Calculated properties

DFT (LDA) predicts that a two-dimensional crystal of S2Se4Sn2Zr (remark: doubtful) has an ionisation energy of 6.25 eV.

DFT-r2SCAN gives a (110)-oriented surface of BiGaPd2Zr2 in I-42d (top layer BiGaPd2Zr2, then BiGaPd2Zr2, from the bulk band edges) a surface ionisation energy of 4.18 eV.

DFT-HSE06 predicts that a (010)-oriented surface of FeMnO12V4 in C2 (top layer 2 O, then MnV2, from the bulk band edges) has a surface ionisation energy of 7.06 eV.

DFT-HSE06 predicts that a (001)-oriented surface of C8H4N4O2Pb in C2221 (top layer 2 H, then O, from the bulk band edges) has a surface ionisation energy of 7.01 eV.

DFT-HSE06 predicts that the (100) surface of BaY2S4 in Pnma (ending in Ba over S, from the bulk band edges) has a surface ionisation energy of 4.86 eV.

DFT-HSE06 gives the (110) surface of MgCdZn2S4 in I-42m (ending in Zn2S2 over MgCdS2, from the bulk band edges) a surface ionisation energy of 7.09 eV.

TM predicts that a (010)-oriented surface of ordered Mg0.5Hg0.5S in Pna21 (4.1 Å thick) has a surface ionisation energy of 6.19 eV.

DFT-HSE06 gives the (103) surface of Ag3InAl2Se6 in I-4 (ending in 2 Se over Se and 3 Al, from the bulk band edges) a surface ionisation energy of 6.32 eV.

r²SCAN+U gives a (021)-oriented surface of MnO8Sc2Te in Cmmm (top layer half a plane of O, then half a plane of TeO2, half a plane of O and Sc, from the bulk band edges) a surface ionisation energy of 6.88 eV.

DFT-HSE06 predicts that a (101)-oriented surface of CoO4PdZn in Imma (top layer Co, then Zn, from the bulk band edges) has a surface ionisation energy of 3.69 eV.

DFT-HSE06 gives a (110)-oriented surface of palladium diphosphide in C2/c (top layer half a plane of P, then Pd, from the bulk band edges) a surface ionisation energy of 4.95 eV.

r²SCAN+rVV10 gives a (30-1)-oriented surface of ordered Cd0.5Zn0.5Te0.75Se0.25 in C2 (top layer ZnTe, then Cd2TeSe, from the bulk band edges) a surface ionisation energy of 5.52 eV.

DFT-HSE06 gives a (100)-oriented surface of AsIrS4 in C2/m (top layer S, then S and IrAs, from the bulk band edges) a surface ionisation energy of 6.39 eV.

DFT (LDA) gives a tin substitutional on aluminum (Sn_Al) in a sheet of aluminium chloride (1/8 substitution) an ionisation energy of 6.14 eV.

DFT-HSE06 predicts that a (010)-oriented surface of MgO3Zn2 in Cc (top layer Zn2O2, then MgZnO2, from the bulk band edges) has a surface ionisation energy of 7.26 eV.

DFT-HSE06 predicts that a (110)-oriented surface of Bi2MoO6 in Cmce (top layer O, then Bi, O and MoO2, from the bulk band edges) has a surface ionisation energy of 7.50 eV.

DFT-r2SCAN gives a (101)-oriented surface of CaMg3N4Si in I41/a (top layer Mg, then Mg (out of MgN), MgN, N (out of MgN) and CaMg, from the bulk band edges) a surface ionisation energy of 3.39 eV.

DFT-r2SCAN gives a (210)-oriented surface of BeGa2O4 in Pnma a surface ionisation energy of 6.45 eV.

r²SCAN+rVV10 gives a (101)-oriented surface of tetragonal Cl5CsPb2 (top layer half a plane of Cl, then Cl and Pb, from the bulk band edges) a surface ionisation energy of 7.03 eV.

r²SCAN+U predicts that a (100)-oriented surface of Ag3FeO8V2 in C2/c (top layer AgO (out of AgVO2), then VO (out of AgVO2) and O, from the bulk band edges) has a surface ionisation energy of 6.40 eV.

DFT-r2SCAN gives a (111)-oriented surface of FeSi-type osmium monosilicide in P213 (top layer Si, then 3 Os, from the bulk band edges) a surface ionisation energy of 5.30 eV.

r²SCAN+rVV10 predicts that the (210) surface of MgCd4S5 in I-4 has a surface ionisation energy of 6.34 eV.

DFT-r2SCAN gives a (110)-oriented surface of Ca3CuIrO6 in C2/c (top layer CaO, then O, from the bulk band edges) a surface ionisation energy of 3.74 eV.

DFT-HSE06 gives a (110)-oriented surface of ordered InAs0.875P0.125 in F-43m (top layer In4As3P, then In4As4, from the bulk band edges) a surface ionisation energy of 5.25 eV.

DFT-r2SCAN gives a (11-20)-oriented surface of ordered Mg0.25Cd0.75Se0.25Te0.75 in P3m1 (9.0 Å thick) a surface ionisation energy of 5.87 eV.

SG4 gives a (110)-oriented surface of AuOP2Y2 in C2/m (3.8 Å thick) a surface ionisation energy of 5.17 eV.

DFT-HSE06 predicts that a (001)-oriented surface of AgBiLa2S5 in Pnma (top layer Ag, then S, from the bulk band edges) has a surface ionisation energy of 5.48 eV.

DFT-r2SCAN gives a (11-20)-oriented surface of ordered Cd0.2Zn0.8O in P3m1 a surface ionisation energy of 5.85 eV.

DFT-HSE06 predicts that a (110)-oriented surface of ferrous tetrafluoroborate in C2/m (top layer F, then F and B, from the bulk band edges) has a surface ionisation energy of 8.27 eV.

DFT-r2SCAN predicts that a (110)-oriented surface of Ag2O7P2 in C2/m (top layer 2 O, then Ag, from the bulk band edges) has a surface ionisation energy of 6.78 eV.

DFT-PBEsol predicts that a (11-20)-oriented surface of ordered Hg0.5Mg0.5Te in R3m (9.2 Å thick) has a surface ionisation energy of 5.38 eV.

WC predicts that a neutral chlorine vacancy (V_Cl) in a sheet of CaCl6Mn (calculated in a cell of 32 atoms) has an ionisation energy of 6.64 eV.